Computed values

Sc2AlInO6 (space group No. 14) by r²SCAN+rVV10 → cell volume 209.4 Å³, number of atoms in the cell 20, volume per atom 10.47 Å³
ScNi2Si2 (space group No. 139) by PET-OMAD-S (machine-learned potential) → cell volume 135.5 Å³, number of atoms in the cell 10
La2OTeS (space group No. 46) by MACE-MPA-0 (machine-learned potential) → cell volume (20 atoms) 508.9 Å³
H8TiN2F6 (space group No. 164) by HSE06+D3 → cell volume 142.1 Å³, number of formula units Z 1
ZnCuAl4O8 (space group No. 216) by PBEsol → cell volume (56 atoms) 530.4 Å³, volume per atom 9.471 Å³
WMoN2 (space group No. 8) by PBE → cell volume 243.2 Å³, number of formula units Z 6, volume per atom 10.13 Å³
Ge2Bi2Te5 (space group No. 8) by PBE → cell volume 607.0 Å³, number of atoms in the cell 18
Ba6Sb3Te2F11 (space group No. 156) by HSE06+D3 → cell volume (22 atoms) 496.1 Å³
BaAg2SiS4 (space group No. 121) by r²SCAN → cell volume (16 atoms) 369.1 Å³
Ba3ZnO4 (space group No. 38) by HSE06 → cell volume (Z = 2) 355.3 Å³
Rb2KO(NO2) (space group No. 108) by r²SCAN → cell volume 594.7 Å³, number of atoms in the cell 28
YbAs2O4Cl (space group No. 14) by r²SCAN → cell volume (Z = 2) 233.6 Å³
Cs2SeBr6 (space group No. 225) by r²SCAN+rVV10 → cell volume (Z = 4) 1218 Å³, volume per atom 33.84 Å³
Li2YLuSeS3 (space group No. 6) by vdW-DF-cx → cell volume (Z = 1) 161.2 Å³
Hf2Ta2GaC3 (space group P63/mmc) by r²SCAN → cell volume (Z = 2) 213.8 Å³
ZrNbVN3 (space group No. 164) by r²SCAN → cell volume 124.6 Å³, number of atoms in the cell 12
LaCsSTe (space group R3m) by r²SCAN+D4 → cell volume (hexagonal axes, Z = 3) 450.3 Å³, volume per atom 37.53 Å³
CuPt-ordered Ga2PAs by PBEsol → cell volume (hexagonal axes) 256.1 Å³, number of formula units Z 3
IrCuAl2 (space group No. 123) by PBEsol → cell volume 52.57 Å³, number of atoms in the cell 4
Cs2KRbS6 (space group No. 8) by PBEsol → cell volume 605.4 Å³, number of formula units Z 2, volume per atom 30.27 Å³
La2MgCu2 (space group No. 127) by r²SCAN → cell volume 246.8 Å³, number of formula units Z 2
Li4ZnIrO6 (space group C2) by HSE06 → cell volume 218.2 Å³, number of formula units Z 2
Ba2CaMoO6 (space group C2/m) by r²SCAN → cell volume (20 atoms) 295.2 Å³, volume per atom 14.76 Å³
SnGeO4 (space group P321) by rigid-ion Morse (force field) → cell volume 277.6 Å³, number of formula units Z 2
CaCuO2 (space group No. 11) by r²SCAN+D3(BJ) → cell volume 97.49 Å³, number of atoms in the cell 8
HfZrTi2Te8 (space group No. 12) by rev-vdW-DF2 → cell volume 675.1 Å³, number of formula units Z 2, volume per atom 28.13 Å³
AlN by r²SCAN → cell volume (Z = 2) 41.64 Å³
rock-salt MgSe by PBEsol+D3 → cell volume 158.6 Å³, number of formula units Z 4
ZrSnTe10 (space group Amm2) by rev-vdW-DF2 → cell volume 823.2 Å³, number of formula units Z 2
K6Br5F (space group No. 12) by r²SCAN+rVV10 → cell volume (Z = 2) 766.8 Å³
Ta3Cu2 (space group No. 139) by r²SCAN → cell volume (10 atoms) 155.7 Å³, volume per atom 15.57 Å³
Ca4YTe5 (space group No. 139) by r²SCAN+rVV10 → cell volume 621.6 Å³, number of atoms in the cell 20